First-principles data

With r²SCAN with HSE06 band edges, we obtain for O vacancy in CaGa2O4 in P21/c (site 4e at 0.03 0.53 0.82, in the growth that favours it most) (remark: further charges may be stable) a formation energy with Fermi level at valence band top (charge +2) of -4.67 eV, a formation energy with Fermi level at valence band top (charge +1) of -1.52 eV and a formation energy with Fermi level at valence band top (charge 0) of 0.75 eV.

With DFT-HSE06, we obtain for cubic IrPdCuGa in F-43m (-1% biaxial strain in the (001) plane) a volume of 13.4 Å³ per atom.

With DFT-r2SCAN, we obtain for tetragonal PtCuGa4 in P4/mmm a mean Bader basin volume (Pt) of 23.4 Å³, a mean Bader basin volume (Cu) of 15.3 Å³ and a mean Bader basin volume (Ga) of 15.4 Å³.

Calculations on the (001) surface of tetragonal AlPSe4 in P-42c (2 Se termination above AlP) with r²SCAN+rVV10 yield a tensile surface stress averaged over directions of 0.2 N/m.

With DFT-r2SCAN, we obtain for hexagonal Ta2Co3Ga in P6_3/mmc a field gradient Vzz (Ta) of -10.2 ×10²¹ V/m², a field gradient's asymmetry (Ta) of 0.00, a quadrupole coupling size (Ta) of 781 MHz, a highest NQR line (Ta) of 167 MHz, a field gradient Vzz (Co) of -2.48 ×10²¹ V/m² and a field gradient's asymmetry (Co) of 0.05.

Calculations on rhombohedral BaCa2V2O8 in R-3 (at 600 K) with DFT-r2SCAN yield a frequency below which heat is carried (50%) of 77 cm-1 and a frequency below which heat is carried (90%) of 800 cm-1.

Calculations on the (101) surface of orthorhombic AgNTe2 in Cmmm (2 Te termination above 2 Ag and, on the other side, N termination above 2 Te) with r²SCAN+rVV10 yield a mean surface energy of 0.16 J/m² and a mean tensile surface stress averaged over directions of 0.2 N/m.

Calculations on trigonal Li2SeBr6 in P-31m with r²SCAN+rVV10 yield a field gradient Vzz (Li) of 0.00 ×10²¹ V/m², a field gradient Vzz (Se) of 0.127 ×10²¹ V/m², a field gradient's asymmetry (Se) of 0.00, a field gradient Vzz (Br) of 46.3 ×10²¹ V/m², a field gradient's asymmetry (Br) of 0.06 and a quadrupole coupling size (Br) of 346 MHz.

With r²SCAN+rVV10 with HSE06 band edges, we obtain for WS2(0001) (P6_3/mmc) on SiGe(110) (F-43m) a valence offset (film less substrate) of -0.278 eV and a conduction offset (film less substrate) of 0.217 eV.

Calculations on largely disordered Sr3Ni on amorphous Al2O3 with DFT-r2SCAN (remark: a learned potential made the glass) yield a work function of the parted electrode of 2.611 eV and a unrelaxed work of separation of 3.018 J/m².

With DFT-HSE06, we obtain for the Cu_Hf defect in monoclinic Cu2HfSe3 in C2/m a transition level above valence band (-1/-2) of 0.50 eV, a transition level below conduction band (-1/-2) of 0.77 eV, a transition level above valence band (-2/-3) of 1.25 eV and a transition level below conduction band (-2/-3) of 0.02 eV.

With DFT-r2SCAN, we obtain for tetragonal Er2Mg2Ru in I4/mmm (remark: 4f levels left out) a theoretical band gap of 0.00 eV.